DFT results

formula	symmetry	method	result
Ga6N5As	No. 157	PET-OMat-S (machine-learned potential)	shear modulus (VRH average) 84.51 GPa; Hill-averaged Young's modulus 209.9 GPa; elastic stiffness c11 256.0 GPa; elastic stiffness c12 85.65 GPa; elastic stiffness c13 62.42 GPa; elastic stiffness c33 288.4 GPa
Mg2Pb5S5Se2	No. 160	MACE-MPA-0 (machine-learned potential)	shear modulus (VRH average) 25.35 GPa; Hill-averaged Young's modulus 65.50 GPa; elastic stiffness c11 79.17 GPa; elastic stiffness c12 34.67 GPa; elastic stiffness c13 40.45 GPa; elastic stiffness c33 83.51 GPa
RuNa2Cl6	No. 148	rVV10	shear modulus (VRH average) 9.48 GPa; Hill-averaged Young's modulus 24.61 GPa; elastic stiffness c11 38.36 GPa; elastic stiffness c12 16.57 GPa; elastic stiffness c13 12.30 GPa; elastic stiffness c33 27.59 GPa
PbIn2HgBr4	No. 12	PET-OMat-S (machine-learned potential)	shear modulus (VRH average) 5.39 GPa; Hill-averaged Young's modulus 13.79 GPa; Poisson's ratio (Voigt–Reuss–Hill average) 0.281; polycrystalline longitudinal sound velocity 1.786 km s⁻¹; transverse sound velocity vt of the polycrystalline aggregate 0.986 km s⁻¹; Debye temperature from elastic wave velocities 99.21 K
SrBa2O3	No. 71	rigid-ion Morse (force field)	shear modulus (VRH average) 32.39 GPa; Hill-averaged Young's modulus 82.73 GPa; Poisson's ratio (Voigt–Reuss–Hill average) 0.277; polycrystalline longitudinal sound velocity 4.248 km s⁻¹; transverse sound velocity vt of the polycrystalline aggregate 2.359 km s⁻¹; Debye temperature from elastic wave velocities 290.6 K
Al8GaInAs4P6	No. 6	PET-MAD-S 1.6 (machine-learned potential)	shear modulus (VRH average) 42.04 GPa; Hill-averaged Young's modulus 105.7 GPa; Poisson's ratio (Voigt–Reuss–Hill average) 0.257; empirical Vickers hardness estimate 6.348 GPa; polycrystalline longitudinal sound velocity 6.188 km s⁻¹; transverse sound velocity vt of the polycrystalline aggregate 3.540 km s⁻¹
AlRh2La2Si	No. 99	PET-OMat-S (machine-learned potential)	shear modulus (VRH average) 27.23 GPa; Hill-averaged Young's modulus 71.09 GPa; elastic stiffness c11 127.9 GPa; elastic stiffness c12 56.41 GPa; elastic stiffness c13 39.14 GPa; elastic stiffness c33 64.63 GPa
TaIrSi2	Pmc21	PET-OMat-S (machine-learned potential)	shear modulus (VRH average) 45.51 GPa; Hill-averaged Young's modulus 126.5 GPa; Poisson's ratio (Voigt–Reuss–Hill average) 0.390; polycrystalline longitudinal sound velocity 4.590 km s⁻¹; transverse sound velocity vt of the polycrystalline aggregate 1.947 km s⁻¹; Debye temperature from elastic wave velocities 266.6 K